At the r2SCAN+rVV10 level, La3CoTe in Pnma shows a mean Bader charge on lanthanum atoms of 1.06 e, a mean Bader charge on cobalt atoms of -1.76 e and a mean Bader charge on tellurium atoms of -1.43 e. At the r2SCAN meta-GGA level, BiScO<sub>3</sub> in Pnma, orthorhombic shows a mean Bader charge on bismuth atoms of 1.91 e, a mean Bader charge on scandium atoms of 2.10 e and a mean Bader charge on oxygen atoms of -1.34 e. According to r2SCAN meta-GGA, Hf<sub>4</sub>Ni<sub>2</sub>SbAs in Pm, monoclinic has a mean Bader charge on hafnium atoms of 1.48 e, a mean Bader charge on nickel atoms of -1.50 e, a mean Bader charge on antimony atoms of -1.36 e and a mean Bader charge on arsenic atoms of -1.57 e. According to r2SCAN meta-GGA, CuSn in Pnma, orthorhombic has a mean Bader charge on copper atoms of -0.23 e and a mean Bader charge on tin atoms of 0.23 e. According to r2SCAN+rVV10, K<sub>2</sub>Tl<sub>2</sub>Te<sub>2</sub>Se in C2/m, monoclinic has a mean Bader charge on potassium atoms of 0.81 e, a mean Bader charge on thallium atoms of 0.42 e, a mean Bader charge on tellurium atoms of -0.79 e and a mean Bader charge on selenium atoms of -0.89 e. According to r2SCAN+rVV10, Fr<sub>2</sub>NaLuI<sub>6</sub> in Fm-3m, cubic has a mean Bader charge on francium atoms of 0.86 e, a mean Bader charge on sodium atoms of 0.86 e, a mean Bader charge on lutetium atoms of 1.93 e and a mean Bader charge on iodine atoms of -0.75 e. At the r2SCAN meta-GGA level, SrAu4ZnIn in I-4m2 shows a mean Bader charge on strontium atoms of 1.45 e, a mean Bader charge on gold atoms of -0.64 e, a mean Bader charge on zinc atoms of 0.44 e and a mean Bader charge on indium atoms of 0.68 e. At the r2SCAN meta-GGA level, BaPtIn in P2<sub>1</sub>3, cubic shows a mean Bader charge on barium atoms of 1.29 e, a mean Bader charge on platinum atoms of -1.48 e and a mean Bader charge on indium atoms of 0.19 e.